| Compound | Case | Theory | Remark | Result |
|---|---|---|---|---|
| B_Si substitutional impurity at the WSi₂(110)∥Si(111) interface | incorporated dose: 1.95x10^14 at/cm2 | DFT-HSE06 | a lone dopant may differ; an idealized interface; the same calculation in r2SCAN failed its lab check | electron barrier 0.95 eV; hole barrier 0.21 eV |
| Fm-3m Pt(110) on R-3m SrNiF6(11-20) | - | r2SCAN+rVV10 with HSE06 band edges | this method failed a lab check: a barrier's change between two metals on one substrate | electron barrier 0.540 eV; hole barrier 3.30 eV |
| InP(110) covered by Tm | - | r2SCAN with HSE06 band edges | this method failed a lab check: a barrier's change between two contacts on one III–V crystal; this method failed a lab check: a barrier's change between two nitrides or other such compounds on Si or Ge; 4f levels left out | electron barrier -0.17 eV; hole barrier 1.50 eV |
| GaAs(110) covered by MoN | - | r2SCAN with HSE06 band edges | this method failed a lab check: a barrier's change between two contacts on one III–V crystal; this method failed a lab check: a barrier's change between two nitrides or other such compounds on Si or Ge | electron barrier 0.62 eV; hole barrier 0.61 eV |
| SiGe(110) covered by Nb₂Se₃ | - | r2SCAN with HSE06 band edges | this method failed its lab check | electron barrier 0.51 eV; hole barrier 0.52 eV |
| amorphous La₀.₈Sc₀.₂O₁.₀₉N₀.₂₇ in contact with GaN | - | r2SCAN with hybrid band edges | a learned potential made the glass; this method failed a lab check: barrier for electrons | electron barrier 1.11 eV |
| β-Ga₂O₃(100) covered by PtSn₄ | - | r2SCAN with HSE06 band edges | this method failed its lab check | electron barrier 0.78 eV; hole barrier 3.40 eV |
| TiGe2 on CdSe(000-1) | - | r2SCAN with HSE06 band edges | this method failed a lab check: a barrier's change between two contacts on one III–V crystal; this method failed a lab check: a barrier's change between two nitrides or other such compounds on Si or Ge | electron barrier 0.312 eV; hole barrier 1.10 eV |
| SiC(10−10) (4H type)/Sb(0001) interface | - | r2SCAN+rVV10 with HSE06 band edges | - | electron barrier 1.63 eV |
| AlGaN₂(10-10) covered by Ni₃Al | - | r2SCAN with HSE06 band edges | this method failed its lab check | electron barrier 2.11 eV; hole barrier 2.07 eV |
| Mo3P on GaSb(110) | - | r2SCAN with HSE06 band edges | this method failed its lab check | electron barrier 0.39 eV; hole barrier 0.15 eV |
| Y₂SiO₅(11-1) covered by Ca(100) | - | r2SCAN+rVV10 with HSE06 band edges | this method failed a lab check: a barrier's change between two metals on one substrate | electron barrier 1.17 eV; hole barrier 5.39 eV |
| P4/nmm ZrSiSe(001) on C2/c SrSiO3(11-1) | - | r2SCAN+rVV10 with HSE06 band edges | this method failed a lab check: a barrier's change between two metals on one substrate | electron barrier 2.83 eV; hole barrier 3.63 eV |
| ZnTe(110) covered by Al | - | r2SCAN with HSE06 band edges | this method failed a lab check: a barrier's change between two contacts on one III–V crystal; this method failed a lab check: a barrier's change between two nitrides or other such compounds on Si or Ge | electron barrier 1.10 eV; hole barrier 0.85 eV |
| ZnO(10-10) covered by CoSn₂(100) | - | r2SCAN+rVV10 with HSE06 band edges | this method failed a lab check: a barrier's change between two metals on one substrate | electron barrier 0.00339 eV; hole barrier 2.52 eV |
| SrCN₂(01-12) covered by TaTe₄(100) | - | r2SCAN+rVV10 with HSE06 band edges | this method failed a lab check: a barrier's change between two metals on one substrate | electron barrier 3.37 eV; hole barrier 1.04 eV |